r2SCAN+U run on Mn₂VO₆ (space group Pbcn) finished: magnetic moment = 7.00 μB/formula unit
r2SCAN run on Fe₇Ti₃O₁₅ (space group Cc) finished: magnetic moment = 0.00 μB/formula unit